First-principles data

Formula, Space group, System, Functional, Remark, Result
tetragonal GdTaSbO, P4/nmm, -, DFT (r2SCAN), -, electronic DOS in a window of about ±0.2 eV centered on the Fermi energy 0.541 states/eV per atom; spin polarization ratio near the Fermi energy 27.36 %; highest spin moment of any atom 6.751 μ_B
orthorhombic TmAu, Cmcm, -, DFT (r2SCAN), -, unscreened Drude plasma energy 4.15 eV; minimum unscreened ħω_p over polarizations 3.81 eV; energy of the lowest plasmon mode 13.67 eV; plasmonic figure of merit −ε′/ε″ at 633 nm 0.62; solar absorptance at zero transmittance 35 %; luminous transmittance of a 10 nm thick film 33 %
tetragonal La5As4N, I4, -, hybrid DFT (HSE06), -, computed energy band gap 0.24 eV
Cs3Mg2CdCl9, P-3m1, -, r2SCAN+rVV10, -, enthalpy of formation -2.18 eV atom⁻¹
orthorhombic KH2PO4, Fdd2, -, DFT (r2SCAN), -, magnitude of CQ(H) 0.130 MHz; maximum hydrogen nuclear quadrupole resonance (NQR) frequency 0.102 MHz; Vzz(P) -4.00 ×10²¹ V/m²; phosphorus electric field gradient (EFG) asymmetry parameter 0.53
orthorhombic Au3NbSe2Te2, Cmm2, on the lattice of Ag3NbSe2Te2, DFT (PBEsol), doubtful, static dielectric constant κ 10.4
CoNiCu3, -, "(11-20)-oriented film, about 7 Å thick, with Ru for the outermost Co", hybrid DFT (HSE06), -, computed energy band gap 0.00 eV
tetragonal Ra2HfSe2S2, I4/mmm, -, r2SCAN + spin-orbit coupling, -, SOC-induced split-off energy of the valence band 0.49 eV; valence-band spin splitting Δv 0.00 meV; valence-band linear Rashba/Dresselhaus spin-splitting coefficient 0.00 eV Å; conduction-band spin splitting 0.00 meV; SOC-induced spin-splitting parameter α (conduction band) 0.00 eV Å
orthorhombic SrCa2Cu2, Cmc2_1, -, r2SCAN+rVV10, -, density of states at the Fermi level 0.62 per eV per atom
monoclinic Sc2Cu2Zn3, C2/m, -, DFT (r2SCAN), -, bulk modulus B 100 GPa
MnNi2Ga, P4/mmm, -, DFT (r2SCAN), -, lowest zone-centre optic mode frequency (negative when imaginary) 169.9 cm^-1
orthorhombic RbH2SBr, Pmma, -, r2SCAN+rVV10, -, exfoliation energy 17.9 meV/Å^2; E_exfol/atom 83 meV atom⁻¹; single-layer ionisation potential 5.40 eV; monolayer electron affinity 0.95 eV; layer thickness between outermost atomic planes 7.14 angstrom
Sc2IrPt, Fm-3m, -, DFT (r2SCAN), -, enthalpy of formation -1.19 eV atom⁻¹
tetragonal LiAgIn2S4, I-4, -, AM05, -, enthalpy of formation -0.71 eV atom⁻¹
orthorhombic V3WMo8, Immm, -, DFT (r2SCAN), "metallic, and in good metals electrons carry most of the heat", Pugh's ratio B/G 2.33; longitudinal sound velocity 6.33 km s⁻¹; transverse sound velocity 3.31 km s⁻¹; mean sound velocity vm 3.70 km s⁻¹; Debye characteristic temperature 447 K; minimum lattice thermal conductivity κ_min 1.2 W/(m K)
hexagonal Hf6AgAs2, P-62m, -, DFT (r2SCAN), -, reflectivity at 450 nm 49 %; reflectivity at 550 nm 54 %; reflectivity at 633 nm 55 %; reflectivity at 650 nm 55 %